Calculated properties

We ran r²SCAN on Hg2SnSiAs4 (space group I-4, no. 82) and found that its energy width of the hyperbolic regime is 0.00 eV, its CIELAB chroma is 5, its lightness L* is 70, its colour coordinate a* is 5, its CIE b* is -1 and its solar absorptance of a flat surface is 57 %.
When Fe4Ni3 (space group P-1, no. 2) is calculated with r²SCAN, the energy width of the hyperbolic regime is 0.00 eV, the CIELAB chroma is 4, the lightness L* is 82, the colour coordinate a* is -2, the CIE b* is 3 and the minimum ħω_p over polarizations is 6.12 eV.